First-principles data

According to r²SCAN, YPtZn (Cmcm) has a states at Fermi level with spin-orbit coupling of 0.47 per eV per atom and a cohesive energy with spin-orbit coupling of 4.57 eV/atom.
According to r2SCAN+U+rVV10, Fe2HCl6 (No. 2) has an energy above hull of 108 meV/atom and a density of 2.48 g/cm³.
According to r2SCAN+rVV10, Tl2CaUSe4 (No. 10) has an energy above hull of 8 meV/atom, a cohesive energy of 4.32 eV/atom, a density of 7.11 g/cm³ and a formation energy with spin-orbit coupling of -1.313 eV/atom.
At the r²SCAN level, MoP4 (No. 15) shows a states at the Fermi level of 0.058 per eV per atom.
According to r²SCAN, LaRu2C2 (No. 70) has a quadrupole coupling size (Ru) of 51.5 MHz, a highest NQR line (Ru) of 14.3 MHz, a field gradient Vzz (C) of -1.56 ×10²¹ V/m² and a field gradient's asymmetry (C) of 0.77.
According to time-dependent r2SCAN, AlS (No. 58) has a main peak of electron energy loss by TDDFT of 17.1 eV.
At the r2SCAN+U level, CsV(SO4)2 (No. 148) shows an energy above hull of 0.0 meV/atom and a density of 3.42 g/cm³.
At the r2SCAN with HSE06 band edges level, a hydrogen interstitial defect (H_i) in wurtzite-derived Mg2SbN3 (in the growth that favours it most) shows a formation energy with Fermi level in mid gap of 0.42 eV.
At the r²SCAN level, Na2BeH4 (Pnma) shows an electron density of states mass of 1.2 m_e, an effective density of conduction states at 300 K of 3.2e+19 per cm³, a distance to the next conduction band of 0.00 eV, a hole mass of 2.4 m_e, a hole density of states mass of 4.2 m_e and an effective density of valence states at 300 K of 2.2e+20 per cm³.
At the r²SCAN level, IrTeSe2 (P1) shows an elastic constant (C11) of 76.7 GPa, an elastic constant (C12) of 23.4 GPa, an elastic constant (C13) of 33.0 GPa, an elastic constant (C22) of 154 GPa, an elastic constant (C23) of 32.9 GPa and an elastic constant (C33) of 119 GPa.
According to r2SCAN+U, K3Ca2NpO6 (C2/m) has a nearest neighbours (Np–O) of 2.17 Å, a nearest neighbours (Ca–O) of 2.39 Å and a nearest neighbours (K–O) of 2.71 Å.
According to PET-OMAD-S (machine-learned potential), MgAg2Sn (No. 123) has an elastic constant C44 of 22.28 GPa, a Poisson's ratio (Hill average) of 0.354, a longitudinal speed of sound in a polycrystal of 3.602 km/s, a transverse speed of sound in a polycrystal of 1.713 km/s and an elastic Debye temperature of 215.4 K.